Task: estimate the r2SCAN with HSE06 band edges result for an O atom occupying a F lattice site in Na4AgF5 (sodium silver fluoride) [Immm] (2d site at (0.5, 0, 0.5)) (remark: further charges may be stable).
Answer: zero-phonon line for electron capture in charge state 0 1.35 eV, Franck–Condon shift for electron capture at charge 0 1.08 eV, mean energy of the phonons coupled to electron capture by a center of charge 0 37 meV, lower limit on the Huang–Rhys factor for electron capture by a center of charge 0 29.3 and configuration-coordinate crossing-point barrier for electron capture by the 0 charge state 0.02 eV

Q: What does r2SCAN with HSE06 band edges give for a Si atom occupying a B lattice site in Cs3B6H12Se4Br [P63mc] (6c position, (x, y, z) = (0.44, 0.56, 0.67))?
A: The ZPL energy for hole capture by the -1 charge state is 3.01 eV, the d_FC (hole capture, initial charge state -1) is 1.32 eV, the mean phonon energy E_ph for capture of a hole by the -1 charge state is 53 meV, the classical barrier height E_b for nonradiative h⁺ capture at q = -1 is 0.54 eV, the emission peak energy for radiative hole capture in charge state -1 is 1.69 eV and the luminescence band width at 300 K for capture of a hole by the defect with charge -1 is 0.71 eV.

Q: What does r2SCAN with HSE06 band edges give for a Ga-on-Sn antisite defect in BaGaSnH (barium gallium tin hydride) [P3m1]?
A: The zero-phonon line for electron capture in charge state 0 is 0.54 eV, the Franck–Condon shift for electron capture at charge 0 is 0.28 eV, the mean energy of the phonons coupled to electron capture by a center of charge 0 is 57 meV and the configuration-coordinate crossing-point barrier for electron capture by the 0 charge state is 0.06 eV.

Q: What does r2SCAN with HSE06 band edges give for Y on Al's site in α-Al2O3 [R-3c]?
A: The zero-phonon line for electron capture in charge state +1 is 6.89 eV, the Franck–Condon shift for electron capture at charge +1 is 1.58 eV, the mean energy of the phonons coupled to electron capture by a center of charge +1 is 83 meV, the lower limit on the Huang–Rhys factor for electron capture by a center of charge +1 is 19.0, the configuration-coordinate crossing-point barrier for electron capture by the +1 charge state is 4.46 eV and the emission peak energy for radiative electron capture in charge state +1 is 5.31 eV.

Task: estimate the r2SCAN with HSE06 band edges result for a La-on-Pt antisite defect in double perovskite La2MgPtO6 (remark: further charges may be stable).
Answer: zero-phonon line for electron capture in charge state 0 3.30 eV, Franck–Condon shift for electron capture at charge 0 0.68 eV, mean energy of the phonons coupled to electron capture by a center of charge 0 67 meV, lower limit on the Huang–Rhys factor for electron capture by a center of charge 0 10.1, configuration-coordinate crossing-point barrier for electron capture by the 0 charge state 2.56 eV and emission peak energy for radiative electron capture in charge state 0 2.63 eV

Q: What does r2SCAN with HSE06 band edges give for F on S's site in Cu2InAlS4 [I-42m]?
A: The ZPL energy for hole capture by the 0 charge state is 1.17 eV.

Q: What does r2SCAN with HSE06 band edges give for W on Nb's site in sulvanite Cu3NbS4 [P-43m]?
A: The ZPL energy for hole capture by the 0 charge state is 1.83 eV, the d_FC (hole capture, initial charge state 0) is 0.06 eV, the emission peak energy for radiative hole capture in charge state 0 is 1.77 eV and the luminescence band width at 300 K for capture of a hole by the defect with charge 0 is 0.13 eV.

Task: estimate the r2SCAN+rVV10 with HSE06 band edges result for an Al self-interstitial in ordered In0.25Al0.75Sb [P-43m] (remark: further charges may be stable).
Answer: zero-phonon line for electron capture in charge state +2 1.16 eV, Franck–Condon shift for electron capture at charge +2 0.13 eV, emission peak energy for radiative electron capture in charge state +2 1.03 eV and PL FWHM (300 K, electron capture, initial charge +2) 0.20 eV